According to r2SCAN, MgCr2SnSe6 in R3 (at 300 K) has a frequency below which heat is carried (50%) of 43 cm-1 and a frequency below which heat is carried (90%) of 102 cm-1.
At the r2SCAN+U level, Ag2CuMnO4 in P2/m (at 600 K) shows a frequency below which heat is carried (50%) of 109 cm-1 and a frequency below which heat is carried (90%) of 308 cm-1.
At the r2SCAN level, orthorhombic NaTaO3 in Pnma (at 600 K) shows a frequency below which heat is carried (50%) of 94 cm-1 and a frequency below which heat is carried (90%) of 378 cm-1.
At the r2SCAN level, cubic AgIn5S8 (600 K) shows a frequency below which heat is carried (50%) of 29 cm-1 and a frequency below which heat is carried (90%) of 107 cm-1.
According to r2SCAN+rVV10, orthorhombic RbGd2CuSe4 in Cmcm (600 K) has a frequency below which heat is carried (50%) of 35 cm-1 and a frequency below which heat is carried (90%) of 80 cm-1.
According to r2SCAN, orthorhombic NbPd2 in Immm (300 K) has a frequency below which heat is carried (50%) of 107 cm-1 and a frequency below which heat is carried (90%) of 167 cm-1.
At the r2SCAN+rVV10 level, monoclinic ordered Hf0.5Zr0.5S3 in Pm (300 K) shows a frequency below which heat is carried (50%) of 57 cm-1 and a frequency below which heat is carried (90%) of 142 cm-1.
According to r2SCAN, Sr3Al3N5 in P-1 (at 300 K) has a frequency below which heat is carried (50%) of 55 cm-1 and a frequency below which heat is carried (90%) of 274 cm-1.